Cu₂Ca₃O₄Cl₂ (I4/mmm) by r2SCAN meta-GGA => total magnetic moment 0.00 μB/formula unit
SiS (Cmc21) by r²SCAN+rVV10 => magnetic moment per formula unit 0.00 μB
Al₂MnSe₃S (P1) by r2SCAN meta-GGA => total magnetic moment per formula unit 0.00 μB
UHfZr₂N₄ (uranium hafnium zirconium nitride) (R3m) by r2SCAN meta-GGA (remark: the magnetic order is undecided) => total spin moment 2.04 μB/formula unit
intermetallic Mo₇Cr (R3̄m) by r2SCAN meta-GGA => total spin moment per formula unit 0.00 μB
intermetallic LaFeNi₂ (P6₃/mmc) by r2SCAN meta-GGA => magnetic moment per formula unit 0.00 μB
CsHf2Se6 (Immm) by r²SCAN+rVV10 => total magnetic moment 0.00 μB per formula unit
Ni₆Pt₅PdFe₂Mn₂ (Fmm2) by r2SCAN meta-GGA (remark: another spin order may be lower) => total spin moment 21.35 μB/formula unit